Simulation summary

[LDA] trigonal In₂BP₂As (No. 164): conventional cell volume = 102.2 Å³, number of formula units Z = 1
[rVV10] monoclinic CoNi₃F₄Br₄ (No. 8) (remark: not the ground state): cell volume = 447.1 Å³, number of atoms in the cell = 24, volume per atom = 18.63 Å³